Simulation summary

Compound & Space group & Functional & Result \\
\hline
B$_3$Re$_2$ & No. 194 & r2SCAN & conventional cell volume 96.80 Å³; number of formula units Z 2 \\
Cu5In4Sn & Cm & r2SCAN & volume of the conventional unit cell (Z = 2) 359.8 Å³ \\
Ag$_3$Al$_4$Ni$_5$Ti$_4$ & No. 215 & HSE06 & cell volume V (Z = 1) 224.0 Å³ \\
HfGeO4 & P-4m2 & PBE & unit cell volume (6 atoms) 65.53 Å³ \\
Ca$_3$O$_9$U$_2$ & No. 15 & r²SCAN+rVV10 & unit-cell volume 842.2 Å³; number of formula units Z 4; volume per atom 15.04 Å³ \\
BiCu$_2$Sb & No. 187 & PET-OMat-S (machine-learned potential) & volume of the unit cell 83.07 Å³; number of atoms in the cell 4; volume per atom 20.77 Å³ \\
Li2Cd2O3 & R-3m & r2SCAN & volume of the conventional unit cell (hexagonal axes, Z = 3) 229.9 Å³ \\
BeCdSnSiP4 & I-4, tetragonal & r2SCAN & volume of the conventional unit cell (Z = 2) 331.8 Å³ \\
O$_3$PbW & No. 65 & r²SCAN-L & volume of the conventional unit cell (Z = 2) 130.1 Å³ \\
Ta3Mo4Sb & R3 & r2SCAN & unit cell volume (hexagonal axes) 410.4 Å³; number of atoms in the cell 24; volume per atom 17.10 Å³ \\
CoCsO$_2$ & No. 19 & HSE06 & unit cell volume 289.4 Å³; number of atoms in the cell 16 \\
Ag$_2$BiS$_4$Y & No. 166 & r²SCAN+rVV10 & unit-cell volume (hexagonal axes) 514.8 Å³; number of formula units Z 3 \\